HfRuCoAl (space group Imm2) was studied in DFT-HSE06, where its conventional cell volume (Z = 2) equals 113.8 Å³.